Task: estimate the r²SCAN+rVV10 with HSE06 band edges result for Pt(111) on LiCl(110) (rock salt structure).
Answer: electron barrier 4.63 eV

Q: What does r²SCAN+rVV10 with HSE06 band edges give for cubic ZrO2 (111) contacted by PtSi (100) (remark: this method failed a lab check: a barrier's change between two metals on one substrate)?
A: The electron barrier is 1.35 eV and the hole barrier is 3.64 eV.